We ran r²SCAN on LiHgZn (Pnma) and found that its crystallographic density Dx is 8.79 g/cm³, its ΔE vs. competing phases is 67 meV atom⁻¹, its crystal binding energy relative to isolated atoms is 1.37 eV atom⁻¹ and its electronic density of states at the Fermi level N(EF) is 0.29 per eV per atom.
We ran r²SCAN on NiFe₅O₈ (R-3m) and found that its ΔHf is -1.62 eV atom⁻¹.
We ran r²SCAN on Ca₃La₄Rh₃ (I-43d) and found that its crystallographic density Dx is 5.74 g/cm³, its ΔE vs. competing phases is 21 meV atom⁻¹, its crystal binding energy relative to isolated atoms is 4.32 eV atom⁻¹ and its electronic density of states at the Fermi level N(EF) is 0.79 per eV per atom.
We ran r²SCAN on K2ZnSnSe4 (I-42m) and found that its electronic dielectric constant is 5.27, its lowest zone-centre optical mode frequency is 75 1/cm and its maximum phonon frequency ω_max at Γ (with NAC) is 261 1/cm.
When InAlGa3Sb5 (Pm) (+2% uniaxial strain along [001]) is calculated with PBEsol, the unit cell dimension a is 7.550 Å, the unit-cell edge length b is 4.395 Å, the c lattice constant is 18.46 Å, the crystallographic density Dx is 5.258 g/cm³, the average nearest-neighbour interatomic distance is 2.684 Å and the minimum first-shell distance around Sb is 2.667 Å.
When TeO2 (P41212) is measured, the formation enthalpy is -77.3 kcal/mol, or -1.12 eV/atom (298 K). We ran r2SCAN+rVV10 on TeO₂ (P2₁/c) and found that its ΔHf is -1.11 eV atom⁻¹.
When SrMg₂Bi₂ (P-3m1) is calculated with PBEsol, the softest optical mode frequency at q = 0 (negative if unstable) is 55.13 1/cm, the orientation-averaged phonon thermal conductivity at 300 K is 4.245 W m⁻¹ K⁻¹, the phonon thermal conductivity perpendicular to the c-axis at 300 K is 4.218 W m⁻¹ K⁻¹, the c-axis component of the lattice thermal conductivity tensor at 300 K is 4.299 W m⁻¹ K⁻¹ and the mean phonon thermal conductivity κph at 300 K, excluding phonon-isotope scattering is 4.272 W m⁻¹ K⁻¹.
When MnOF (P41212) is calculated with r2SCAN+U, the computed direct gap Eg^dir is 0.60 eV.
When an isolated sheet of 1T-TaS₂ (P-3m1) (2-layer stack) is calculated with LDA, the energy of cleavage is 0.31 J/m².
We ran PBE on Ba2PtTe2 (Ibam) and found that its computed Eg is 0.07 eV.
When alpha-CoV₂O₆ is calculated with r2SCAN+U+rVV10, the crystallographic density Dx is 4.39 g/cm³ and the ΔE vs. competing phases is -23 meV atom⁻¹.
We ran r2SCAN on GaSb:Ge (N_Ge = 10^18.1 cm⁻³, T_growth = 520 °C, anion share = 0.5) and found that its log₁₀ of the valence-band hole concentration in cm⁻³ is 18.27, its acceptor level above the valence band maximum is 0.0103 eV, its compensating charge density (log10 of the value in cm⁻³) is 12.46 and its thermodynamic supersaturation is -0.646 eV.
When Mg₂TiSnO₆ (R3) is calculated with PBEsol, the crystallographic density Dx is 4.794 g/cm³, the average nearest-neighbour interatomic distance is 1.974 Å, the unit cell dimension a is 5.171 Å, the c lattice constant is 13.96 Å, the mean separation ⟨d⟩ between titanium and its 6 closest neighbors is 1.989 Å and the mean separation ⟨d⟩ between tin and its 6 closest neighbors is 2.087 Å.
We ran PBE on EuAsCl (Pnma) and found that its magnetic moment per atom is 0.00 μB/atom.
We ran PET-OMAD-S (machine-learned potential) on Ti₂Fe (I4/mcm) and found that its GH is 25.23 GPa, its Hill-averaged Young's modulus is 71.34 GPa, its elastic modulus C11 is 178.4 GPa, its elastic modulus C12 is 141.9 GPa, its elastic modulus C13 is 92.13 GPa and its elastic modulus C33 is 232.2 GPa.
When Cs₂CuHCl₆ (I4/mmm) is calculated with HSE06, the computed Eg is 1.91 eV.